Calculated properties

Compound  Space group  Method  Remark  Result
NbFe2Al  P4/mmm, No. 123  hybrid DFT (HSE06)  -  unit cell volume 50.92 Å³; number of atoms in the cell 4
B2NSb  P-6m2, No. 187  r²SCAN+rVV10  -  unit cell volume (Z = 1) 63.42 Å³
PdGeSe  P213  DFT-LDA  -  cell volume (12 atoms) 213.6 Å³; volume per atom 17.80 Å³
ordered Hg0.8Zn0.2Se  R3m, No. 160  Stillinger-Weber (force field)  -  unit cell volume (hexagonal axes, 30 atoms) 807.7 Å³
Mn2CoSi3  Cmmm, No. 65  DFT (r2SCAN)  -  volume of the conventional unit cell 161.0 Å³; number of atoms in the cell 12; volume per atom 13.41 Å³
RbAgFeF6  Imma  DFT (r2SCAN)  -  volume of the conventional unit cell 1165 Å³; number of atoms in the cell 72
LaRuFe2O6  R3, No. 146  DFT (PBE)  doubtful  unit cell volume (hexagonal axes, Z = 3) 353.2 Å³
Pt2NBr  P-4m2, No. 115  MACE-MPA-0 (machine-learned potential)  doubtful: it relaxed to a cell whose proportions differ from the given one's by over 8%  volume of the conventional unit cell (Z = 1) 69.40 Å³; volume per atom 17.35 Å³